{"compound": "PdS2", "space_group": "C2/m", "method": "HSE06 + SOC", "undoped carriers of each sign (600 K) [per cm³]": 3.3e+16, "undoped carriers of each sign (900 K) [per cm³]": 1e+18}
{"compound": "GaAlP2", "space_group": "P-4m2", "method": "r2SCAN + SOC", "undoped carriers of each sign (900 K) [per cm³]": 1.2e+15}
{"compound": "AgAsSe₃F₆", "space_group": "C2/m, #12", "method": "r2SCAN + SOC", "undoped carriers of each sign (900 K) [per cm³]": 4.3e+15}
{"compound": "Ag₃VSe₂S₂", "space_group": "Cmm2, #35", "method": "HSE06 + SOC", "undoped carriers of each sign (900 K) [per cm³]": 3.3e+16}
{"compound": "SrZn₂Sb₂", "space_group": "P-3m1, #164", "method": "r2SCAN + SOC", "remark": "The undoped crystal's own electrons and holes change the coefficient by 10 μV/K or more up to 10²⁰ per cm³ at 300 K, up to 10²⁰ at 600 K and up to 10²⁰ at 900 K, and the second set's often at heavier doping and lower temperature too. Those values, of which some even have their sign reversed, hang on the overlap, and on giving electrons and holes the same relaxation time. r2SCAN can close a real gap. HSE06 gives these bands a gap of 0.13 eV", "undoped carriers of each sign (300 K) [per cm³]": 1.9e+19, "undoped carriers of each sign (600 K) [per cm³]": 3.1e+19, "undoped carriers of each sign (900 K) [per cm³]": 4.6e+19}
{"compound": "pavonite (AgBi₃S₅)", "method": "r2SCAN + SOC", "remark": "The undoped crystal's own electrons and holes change the coefficient by 10 μV/K or more up to 10¹⁹ per cm³ at 600 K and up to 10²⁰ at 900 K, and the second set's often at heavier doping and lower temperature too. Those values, of which some even have their sign reversed, hang on the gap, and on giving electrons and holes the same relaxation time. r2SCAN usually makes a gap too narrow", "undoped carriers of each sign (300 K) [per cm³]": 2.3e+16, "undoped carriers of each sign (600 K) [per cm³]": 2.2e+18, "undoped carriers of each sign (900 K) [per cm³]": 1.4e+19}
{"compound": "tetradymite-type Sb₂Te₂Se", "method": "HSE06 + SOC", "undoped carriers of each sign (300 K) [per cm³]": 1e+17, "undoped carriers of each sign (600 K) [per cm³]": 9.9e+17, "undoped carriers of each sign (900 K) [per cm³]": 4.7e+18}
{"compound": "K2UO4", "space_group": "I4/mmm", "method": "r2SCAN + SOC", "undoped carriers of each sign (900 K) [per cm³]": 3.3e+16}